DFT results

## BiBaTe2F [C2/m, no. 12]
r²SCAN+D3(BJ) results
average Bi-site bond length (4 nearest neighbors): 3.056 angstrom